DFT-PBEsol predicts that TiFe2Ni3O8 (C2/m, no. 12) (remark: doubtful; another spin order may be lower) has a magnetic moment of 4.00 μB/formula unit.

DFT-r2SCAN gives YCoC (P4_2/mmc, no. 131) a magnetic moment of 0.00 μB/formula unit.

r²SCAN+rVV10 gives MnFe3Ni12 (P4/mmm, no. 123) (remark: another spin order may be lower) a magnetic moment of 21.53 μB/formula unit.

rev-vdW-DF2 gives Ti2CCl2 MXene a magnetic moment of 0.00 μB/formula unit.

DFT-PBE gives Ca2BN2(N3) (R-3m, no. 166) a magnetic moment of 0.00 μB/formula unit.

DFT-PBEsol gives Mn6RuPd (Pm-3, no. 200) (remark: not the ground state) a magnetic moment of 5.86 μB/formula unit.

DFT-r2SCAN gives Ag3B7O13Br (F-43c, no. 219) a magnetic moment of 0.00 μB/formula unit.

DFT-r2SCAN gives Ge3Si (P-4m2, no. 115) a magnetic moment of 0.00 μB/formula unit.